{"compound": "Ba in 10 nm of Ga17In19N36", "method": "VASP (HSE06 on PBE+U geometries)", "level above the valence edge [eV]": 1.099, "barrier to electron capture [eV]": 0.000116, "log10 of the SRH lifetime [s]": -9.80, "log10 of the internal quantum efficiency at 10 A/cm² [%]": -1.96}
{"compound": "Li–O in 400 nm of Ga18In18N36, doped to 3e16 cm⁻³", "method": "VASP (PBE+U)", "level above the valence edge [eV]": 0.6798, "open-circuit voltage [V]": 1.10}
{"compound": "Ba–S pair in Al₁₅Ga₂₁N₃₆", "method": "VASP (PBE+U)", "level above the valence edge [eV]": 1.283, "barrier to hole capture [eV]": 0.253, "log10 of the hole capture coefficient [cm³/s]": -9.78, "luminescence energy [eV]": 2.28}
{"compound": "Ca–O in Al18Ga18N36", "method": "VASP (PBE+U)", "level above the valence edge [eV]": 0.5234, "log10 of the hole capture coefficient [cm³/s]": -6.86, "radiative electron capture coefficient [10⁻¹³ cm³/s]": 1.96}
{"compound": "lithium–oxygen complex in 4 nm thick Ga₂₄In₁₂N₃₆", "method": "VASP (HSE06 on PBE+U geometries)", "level above the valence edge [eV]": 0.6956, "barrier to electron capture [eV]": 0.202, "log10 of the SRH lifetime [s]": -7.24, "log10 of the internal quantum efficiency at 10 A/cm² [%]": 1.64}
{"compound": "impurity atom of cadmium in the Al₁₅Ga₁₅In₆N₃₆ lattice", "method": "VASP (PBE)", "level above the valence edge [eV]": 0.3789, "log10 of the hole capture coefficient [cm³/s]": -6.83, "DLTS peak temperature [K]": 191, "luminescence energy [eV]": 2.82}
{"compound": "impurity atom of barium in the Al₁₈Ga₁₈N₃₆ lattice", "method": "VASP (PBE+U)", "level above the valence edge [eV]": 1.503, "barrier to hole capture [eV]": 0.550, "DLTS peak temperature [K]": 774, "radiative electron capture coefficient [10⁻¹³ cm³/s]": 0.141}
{"compound": "C in 400 nm of Ga19In17N36, doped to 1e17 cm⁻³", "method": "HSE06 with charge correction, band edges from PBE+U corrected to HSE06", "level above the valence edge [eV]": 0.8996}
{"compound": "lithium–oxygen complex in 10 nm thick Al₅Ga₁₄In₁₇N₃₆", "method": "VASP (PBE+U)", "level above the valence edge [eV]": 0.7539, "log10 of the SRH lifetime [s]": -8.29, "log10 of the internal quantum efficiency at 10 A/cm² [%]": -1.19}
{"compound": "Mg in GaN", "method": "VASP (PBE)", "level above the valence edge [eV]": 0.1372, "log10 of the hole capture coefficient [cm³/s]": -5.72, "DLTS peak temperature [K]": 64.3, "radiative electron capture coefficient [10⁻¹³ cm³/s]": 3.72}
{"compound": "Be in Al22Ga14N36", "method": "VASP (PBE+U)", "level above the valence edge [eV]": 0.9491, "barrier to hole capture [eV]": 0.00734, "log10 of the hole capture coefficient [cm³/s]": -4.82, "radiative electron capture coefficient [10⁻¹³ cm³/s]": 0.162}
{"compound": "Sr–O in 400 nm of Ga18In18N36, doped to 3e16 cm⁻³", "method": "VASP (PBE+U)", "level above the valence edge [eV]": 0.3481, "open-circuit voltage [V]": 1.31}
{"compound": "Ca in a 400 nm thick Ga₁₄In₂₂N₃₆ layer doped to 1 × 10¹⁷ cm⁻³", "method": "VASP (PBE+U)", "level above the valence edge [eV]": 0.4379, "log10 of the SRH lifetime [s]": -8.84, "open-circuit voltage [V]": 0.890}
{"compound": "Ca–O in AlN", "method": "VASP (PBE+U)", "level above the valence edge [eV]": 0.7051, "log10 of the hole capture coefficient [cm³/s]": -7.51, "radiative electron capture coefficient [10⁻¹³ cm³/s]": 2.32}
{"compound": "Na–S in Al30In6N36", "method": "HSE06 with charge correction, and PBE+U band edges corrected to HSE06", "level above the valence edge [eV]": 1.444}
{"compound": "calcium in a 250 nm film of Ga₂₁In₁₅N₃₆ with a doping density of 3×10^16 cm^-3", "method": "VASP (HSE06 on PBE+U geometries)", "level above the valence edge [eV]": 0.4753}
{"compound": "Ba in 30 nm of Ga24In12N36", "method": "VASP (PBE+U)", "level above the valence edge [eV]": 0.9872, "barrier to electron capture [eV]": 0.228, "log10 of the SRH lifetime [s]": -7.19}
{"compound": "impurity atom of antimony in the Al₁₂Ga₂₄N₃₆ lattice", "method": "VASP (PBE+U)", "level above the valence edge [eV]": 1.042, "luminescence energy [eV]": 2.63, "radiative electron capture coefficient [10⁻¹³ cm³/s]": 2.38}
{"compound": "Ba in a 400 nm thick Ga₂₀In₁₆N₃₆ layer doped to 1 × 10¹⁷ cm⁻³", "method": "VASP (PBE)", "level above the valence edge [eV]": 0.7089, "open-circuit voltage [V]": 1.48, "solar efficiency [%]": 17.3}
{"compound": "C in 400 nm of Ga16In20N36, doped to 4e17 cm⁻³", "method": "VASP (PBE+U)", "level above the valence edge [eV]": 0.7328, "log10 of the SRH lifetime [s]": -8.59, "solar efficiency [%]": 8.51}
{"compound": "Ca in a 10 nm thick Ga₂₈In₈N₃₆ layer", "method": "VASP (PBE+U)", "level above the valence edge [eV]": 0.5684, "log10 of the SRH lifetime [s]": -3.91, "log10 of the internal quantum efficiency at 10 A/cm² [%]": 1.93}
{"compound": "Ba in 30 nm of Al6Ga14In16N36", "method": "HSE06 with charge correction", "level above the valence edge [eV]": 1.156}
{"compound": "impurity atom of magnesium in the Al₁₆Ga₂₀N₃₆ lattice", "method": "HSE06 with charge correction, and PBE+U band edges corrected to HSE06", "level above the valence edge [eV]": 0.4775}
{"compound": "C in Al8Ga28N36", "method": "VASP (PBE+U)", "level above the valence edge [eV]": 1.021, "barrier to hole capture [eV]": 0.231, "log10 of the hole capture coefficient [cm³/s]": -7.13, "luminescence energy [eV]": 2.31}